Calculated properties

- NaAgSc2O4 (P-3m1), temperature: 300: Boltzmann equation in PET-MAD (on a structure that the potential relaxed and DFT didn't) Λ50 at 300 K (phonon BTE, MLIP) 20.7 nm
- MgPtB2O6 (R-3), temperature: 300, grain: 20: Boltzmann equation in PET-MAD (on a structure that the potential relaxed and DFT didn't) Λ50 at 300 K (phonon BTE, MLIP) 87.4 nm, κl,avg (grain size 20 nm, 300 K, MLIP-BTE) 5.8 W m⁻¹ K⁻¹
- MgTi2O3 (R-3m), temperature: 300: Boltzmann equation in PET-OMAD (on a structure that the potential relaxed and DFT didn't) Λ50 at 300 K (phonon BTE, MLIP) 18.9 nm
- NaAgRh2O4 (P2/m), temperature: 300: Boltzmann equation in PET-MAD (on a structure that the potential relaxed and DFT didn't) Λ50 at 300 K (phonon BTE, MLIP) 8.5 nm
- SnSeS (P-3m1), temperature: 300: Boltzmann equation in PET-MAD, on a structure that the potential relaxed and DFT didn't Λ50 at 300 K (phonon BTE, MLIP) 30.9 nm